formula & space group & method & remark & result \\
\hline
cubic Ag2MgSc & Fm-3m, #225 & r2SCAN & - & unit-cell volume 302.2 Å³; number of formula units Z 4 \\
NaLiTaNbO6 & C2 & PET-OMAD-S (machine-learned potential) & - & conventional cell volume 258.8 Å³; number of formula units Z 2; volume per atom 12.94 Å³ \\
tetragonal CaF4Rb2 & I4/mmm, #139 & r2SCAN & - & unit cell volume 274.2 Å³; number of formula units Z 2; volume per atom 19.58 Å³ \\
K16O7(O2) & Immm & r2SCAN & - & volume of the unit cell 1064 Å³; number of atoms in the cell 50 \\
cubic InLi2Pb & Fm-3m, #225 & PBE & - & unit cell volume (Z = 4) 338.0 Å³ \\
monoclinic AlAuCa6 & C2/m, #12 & PET-OMAD-S (machine-learned potential) & - & unit cell volume (16 atoms) 513.2 Å³ \\
monoclinic Ca3Ge2MgO14Te2 & C2/m, #12 & HSE06 & - & unit cell volume 504.2 Å³; number of formula units Z 2 \\
monoclinic AsBa4BrCl4 & Cm, #8 & PBEsol & - & unit cell volume (Z = 2) 714.4 Å³ \\
cubic IrPt3 & Pm-3m, #221 & SevenNet-l3i5 (machine-learned potential) & - & unit cell volume 61.64 Å³; number of formula units Z 1; volume per atom 15.41 Å³ \\
tetragonal O4TaV & I-4m2, #119 & MACE-MPA-0 (machine-learned potential) & - & cell volume V 154.5 Å³; number of atoms in the cell 12 \\
ZrCr4P2 & P42/mnm & PBE & - & conventional cell volume 181.0 Å³; number of atoms in the cell 14 \\
TiRhAl2 & P4/mmm & OFR2 & - & unit cell volume (4 atoms) 58.22 Å³ \\
orthorhombic AuBrCO & Pmmn, #59 & r2SCAN+D3(BJ) & - & cell volume V (Z = 2) 195.6 Å³; volume per atom 24.45 Å³ \\
cubic Ba4N2S & Fd-3m, #227 & PBEsol & - & unit-cell volume 1682 Å³; number of atoms in the cell 56 \\
Cu2ZnSiSe2Te2 & C2 & PET-OMat-S (machine-learned potential) & - & volume of the conventional unit cell (Z = 2) 390.6 Å³ \\
LaMgGaO4 & Pnma & r2SCAN & - & conventional cell volume (Z = 4) 386.1 Å³ \\
VWS4 & Amm2 & vdW-DF-cx & - & cell volume V (Z = 2) 208.9 Å³ \\
Sr2BiTaO6 & Fm-3m & HSE06 & - & unit-cell volume (Z = 4) 613.4 Å³ \\
tetragonal AgMo4 & I4/m, #87 & LDA & - & unit cell volume (Z = 2) 154.3 Å³ \\
tetragonal Co2EuP2 & I4/mmm, #139 & r2SCAN & doubtful: it relaxed to a cell whose proportions differ from the given one's by over 8% & conventional cell volume (10 atoms) 154.3 Å³ \\
ZnIn2Se4 & I-4 & r2SCAN & - & volume of the conventional unit cell (14 atoms) 384.4 Å³ \\
tetragonal BBe2CuS4 & P-421m, #113 & r2SCAN & - & cell volume 455.7 Å³; number of atoms in the cell 32 \\
CaF2-type NiSi2 & - & r2SCAN & - & volume of the conventional unit cell (Z = 4) 155.9 Å³ \\
hexagonal Ga3O6Sc & P-6m2, #187 & SevenNet-l3i5 (machine-learned potential) & - & cell volume (Z = 1) 113.0 Å³; volume per atom 11.30 Å³ \\
orthorhombic Bi3LaS6 & Pmc21, #26 & r2SCAN+rVV10 & - & cell volume (Z = 2) 502.4 Å³ \\
orthorhombic Pt2ScTi & Cmcm, #63 & r2SCAN & - & unit cell volume (Z = 8) 550.7 Å³ \\
wurtzite ZnS & P63mc & Stillinger-Weber (force field) & - & unit cell volume (4 atoms) 78.98 Å³; volume per atom 19.75 Å³ \\
rhombohedral B4C17Sc2Ti12W4 & R-3m, #166 & r2SCAN & - & unit cell volume (hexagonal axes, Z = 3) 1181 Å³ \\
monoclinic Ag4NiSn & C2/m, #12 & HSEsol & - & unit cell volume (Z = 2) 197.6 Å³; volume per atom 16.46 Å³ \\
monoclinic S2SnWY4 & P2/m, #10 & PBEsol & doubtful: it relaxed to a cell whose proportions differ from the given one's by over 8% & conventional cell volume (Z = 1) 181.9 Å³ \\
orthorhombic AlN4Sc2Y & Pmmm, #47 & PBE+D2 & - & volume of the conventional unit cell 92.36 Å³; number of formula units Z 1 \\
cubic Mn3O12Sn4Sr & Im-3, #204 & PBE+U & - & unit cell volume 501.2 Å³; number of formula units Z 2 \\